Simulation summary

Crystal  Symmetry  System  Functional  Isotropic average of the lattice thermal conductivity at 300 K at the r2SCAN level [W/m·K]  Worst-direction phonon thermal conductivity kph at 300 K (Boltzmann transport, r2SCAN) [W/m·K]  Ratio of κL in the most conductive direction to that in the least conductive at 300 K (Boltzmann transport, r²SCAN)  r2SCAN Boltzmann-equation mean phonon linewidth relative to frequency at 300 K [%]  Ratio of coherence conductivity κc to total lattice thermal conductivity κL at 300 K (BTE with the r2SCAN functional) [%]
MgAlSiP3  #21  temperature: 300  Boltzmann equation in r²SCAN  34.6  30.69  1.28  0.42  0.80